With SevenNet-l3i5 (machine-learned potential), we obtain for Ta$_2$AgPdAl$_2$ (C2/m, #12) a volume of the conventional unit cell (12 atoms) of 196.3 Å³.
With LDA, we obtain for Li5SbO4 (C2/m) a volume of the conventional unit cell (Z = 2) of 218.6 Å³.
With HSEsol, we obtain for NbCu$_2$ (I4/mmm, #139) a volume of the conventional unit cell (6 atoms) of 81.02 Å³ and a volume per atom of 13.50 Å³.
Calculations on TiTaPt$_2$Cu$_4$ (Pmm2, #25) with PET-OMat-S (machine-learned potential) yield a volume of the conventional unit cell of 112.5 Å³ and a number of formula units Z of 1.
Calculations on Gd$_3$Te$_4$ (I4/mmm, #139) with r²SCAN+rVV10 yield a volume of the conventional unit cell of 467.9 Å³, a number of atoms in the cell of 14 and a volume per atom of 33.42 Å³.
Calculations on Ba$_2$HfO$_4$ (I4/mmm, #139) with SevenNet-l3i5 (machine-learned potential) yield a volume of the conventional unit cell (Z = 2) of 239.7 Å³.
Calculations on Cm2SnS5 (Pbam) with r2SCAN yield a volume of the conventional unit cell (16 atoms) of 345.9 Å³.
With PET-OMat-S (machine-learned potential), we obtain for CsRbIrCl4Br2 (I-4m2) a volume of the conventional unit cell (18 atoms) of 584.5 Å³.
With r2SCAN, we obtain for CsLiNbF6 (P312) a volume of the conventional unit cell of 165.3 Å³, a number of formula units Z of 1 and a volume per atom of 18.37 Å³.
With r2SCAN, we obtain for Mn$_3$Ni (P4/nmm, #129) a volume of the conventional unit cell of 107.9 Å³ and a number of atoms in the cell of 8.
Calculations on LaMg$_2$Ga$_6$ (P6/mmm, #191) with r2SCAN yield a volume of the conventional unit cell (9 atoms) of 193.0 Å³.
With LDA, we obtain for ZrNi$_2$Al (P6$_3$/mmc, #194) a volume of the conventional unit cell (8 atoms) of 111.2 Å³.
With MACE-MPA-0 (machine-learned potential), we obtain for SnO$_2$ (tin dioxide) (I4/m, #87) a volume of the conventional unit cell (24 atoms) of 374.2 Å³ and a volume per atom of 15.59 Å³.
With PET-OMat-S (machine-learned potential), we obtain for TiCr2TaC2 (P63/mmc) a volume of the conventional unit cell (Z = 2) of 137.7 Å³.
With PET-OMat-S (machine-learned potential), we obtain for AgInS$_2$ (silver indium sulfide) (R3m, #160) a volume of the conventional unit cell (hexagonal axes) of 270.2 Å³ and a number of atoms in the cell of 12.
With r²SCAN+rVV10, we obtain for BPS$_4$ (boron thiophosphate) (P2$_1$, #4) a volume of the conventional unit cell of 241.3 Å³ and a number of formula units Z of 2.
Calculations on MnFe2Ga3 (P4/mmm) with r2SCAN yield a volume of the conventional unit cell of 79.50 Å³ and a number of formula units Z of 1.
With r²SCAN+D3(BJ)-ATM, we obtain for SiGeO$_4$ (Pnc2, #30) a volume of the conventional unit cell of 100.0 Å³, a number of formula units Z of 2 and a volume per atom of 8.337 Å³.
With r²SCAN+rVV10, we obtain for SnZnS2 (R3m) a volume of the conventional unit cell (hexagonal axes, Z = 3) of 291.7 Å³.
With PET-OMat-S (machine-learned potential), we obtain for Pd$_2$Al$_3$ (P6$_3$/mmc, #194) a volume of the conventional unit cell of 173.6 Å³ and a number of atoms in the cell of 10.
Calculations on B2 ruthenium monosilicide with PBEsol yield a volume of the conventional unit cell of 24.61 Å³, a number of formula units Z of 1 and a volume per atom of 12.31 Å³.
Calculations on CsCl-type LuIr with B3LYP yield a volume of the conventional unit cell of 38.84 Å³ and a number of atoms in the cell of 2.
With PBE, we obtain for Mo2N (R-3m) a volume of the conventional unit cell (hexagonal axes, 9 atoms) of 108.9 Å³ and a volume per atom of 12.10 Å³.
Calculations on Pb$_2$Cd$_2$Sn$_4$Te$_7$S (Cm, #8) with PBEsol yield a volume of the conventional unit cell of 963.1 Å³ and a number of formula units Z of 2.